BeThN2 (space group Pna21) by r2SCANh → unit-cell volume (16 atoms) 208.0 Å³